DFT results

Calculations on PdLi2S2 (C2/m) with HSE yield a calculated band gap of 1.65 eV.